Co2GaAl (110) surface [Fm-3m], slab thickness = 6.0 Å by hybrid DFT (HSE06) (remark: doubtful: the cells may be in different spin or electronic states, so their differences needn't come from the stated change) -> electron work function 4.65 eV
Sc2SbSe (001) surface [Pnma], slab thickness = 13.4 Å by DFT-PBEsol -> electron work function 2.33 eV